Compound & Space group & System & Method & Remark & Result \\
\hline
GaFrHP3O10 & C2, monoclinic & - & DFT (r2SCAN) & - & energy above hull 0.0 meV/atom; density 3.92 g/cm³; formation energy with spin-orbit coupling -2.259 eV/atom \\
Ga4CuBa4 & P42/nmc, tetragonal & - & DFT (r2SCAN) & - & volume 32 Å³ per atom \\
amorphous Si60Y40 oxynitride with 38% N & - & - & hybrid DFT (HSE06) & a learned potential made the glass & calculated gap with tail states 4.362 eV \\
Ta-terminated Ta2B(001) (CuAl2 structure) covered by K(110) & - & - & r²SCAN+rVV10 & - & work of separation 1.26 J/m²; work of adhesion (at most twice the metal's surface energy) 0.26 J/m²; contact angle 0 degrees; spacing 3.21 Å \\
AlGa5Mg6 & Immm, orthorhombic & - & DFT (r2SCAN) & - & bulk modulus 56 GPa \\
Nb2PtSe4S2 & C2/m & - & r²SCAN+rVV10 & - & elastic constant (C11) 43.9 GPa; elastic constant (C12) 11.4 GPa; elastic constant (C13) 22.0 GPa; elastic constant (C22) 155 GPa; elastic constant (C23) 29.4 GPa; elastic constant (C33) 160 GPa \\
NiCs5As2 & Cmcm, orthorhombic & - & r²SCAN+rVV10 & - & states at the Fermi level 0.098 per eV per atom \\
europium(II) tetraborate & Pmn21, orthorhombic & calculated at 600 K & DFT (r2SCAN) & - & lattice thermal conductivity within one 100 nm grain (a) 4.3 W/(m K); lattice thermal conductivity within one 100 nm grain (b) 5.5 W/(m K); lattice thermal conductivity within one 100 nm grain (c) 5.4 W/(m K) \\
Cd5SSe2Te2 & Cm, monoclinic & - & DFT (PBEsol) & - & transverse speed of sound in a polycrystal 1.635 km/s; elastic Debye temperature 177.1 K \\
YPt4Au & F-43m & - & DFT (r2SCAN) & metallic, and in good metals electrons carry most of the heat & electronic thermal conductivity by Wiedemann Franz at 300 K 30 W/(m K); bulk over shear modulus 2.48; longitudinal sound speed 4.22 km/s; transverse sound speed 2.16 km/s; mean sound speed 2.42 km/s; Debye temperature 276 K; minimum lattice thermal conductivity 0.70 W/(m K) \\
La3Y3P2As4 & C2 & +3% uniaxial strain along [010] & SevenNet-0 (machine-learned potential) & - & volume 27 Å³ per atom \\
SrO(001) (rock salt structure) covered by Ir(111) & - & - & r²SCAN+rVV10 with HSE06 band edges & - & electron barrier 2.94 eV \\
C10H16N4O5 & C2/c, monoclinic & - & r²SCAN+rVV10 & - & electrons per atom (filled shells, C 2p) 2.6; band centre from the valence band top (filled shells, C 2p) -5.14 eV; electrons per atom (filled shells, H 1s) 0.6; band centre from the valence band top (filled shells, H 1s) -6.25 eV; electrons per atom (filled shells, O 2p) 4.8; band centre from the valence band top (filled shells, O 2p) -3.10 eV \\
IrTi4 & I4/m, tetragonal & - & MACE-MPA-0 (machine-learned potential) & - & formation energy -0.5 eV per atom \\
Rh6LaSi3Sb & P-6m2, hexagonal & - & DFT (r2SCAN) & - & nearest neighbours (Rh–Si) 2.46 Å; nearest neighbours (Rh–Sb) 2.57 Å; nearest neighbours (La–Rh) 3.07 Å \\
kalsilite (AlKSiO4) & P63, hexagonal & - & DFT (r2SCAN) & - & r2SCAN gap without the coupling 5.23 eV \\
Ir5Mg2SiB2 & P4/mbm, tetragonal & - & HSE06+SOC & - & undoped Seebeck coefficient with scattering by density of states (300 K) 6 μV/K; undoped Seebeck coefficient with scattering by density of states (600 K) 11 μV/K; undoped Seebeck coefficient with scattering by density of states (900 K) 13 μV/K \\
Sc4C2BiS & P-6m2 & - & DFT (r2SCAN) & - & resistivity times mean free path along worst axis 156 ×10⁻¹⁶ Ω m² \\
CdV2C & P63/mmc, hexagonal & - & DFT (r2SCAN) & - & volume 13 Å³ per atom \\
Li2Pt2La4In7Mg & P1, triclinic & (001) in-plane biaxial strain of -1% & hybrid DFT (HSE06) & - & calculated band gap 0.0 eV \\
Mn5Cr4V & P4/mmm, tetragonal & - & DFT (r2SCAN) & - & site moments (V) -2.07 μB \\
Au3Ag2Pd3 & Immm, orthorhombic & - & DFT (r2SCAN) & - & mean interband ε2 from 800 to 2500 nm 34 \\
IrTi3Zr2 & R-3m, rhombohedral & - & DFT (r2SCAN) & - & formation energy -0.5 eV per atom \\
Hg2MgTe3 & Cc, monoclinic & - & r²SCAN+rVV10 & - & vibrational free energy (50 K) 17 meV/atom; vibrational free energy (200 K) -26 meV/atom; vibrational free energy (298 K) -72 meV/atom; vibrational free energy (600 K) -255 meV/atom; vibrational free energy (1000 K) -558 meV/atom \\